Computed values

Q: What does r²SCAN give for Sc3NiAl5 [P-62m]?
A: The NN Ni–Al separation is 2.56 Å, the Al–Al nearest-neighbor distance is 2.64 Å and the NN Sc–Ni separation is 2.72 Å.

Task: estimate the r²SCAN result for a Mg-for-Cu substitution (Mg_{Cu}) (next to 4 Al and 4 Cu) in D03 Cu3Al (1 in 24).
Answer: cell length a 5.818 Å, mean dopant-site bond length (CN = 8) 2.615 Å and volume change per atom 1.886 %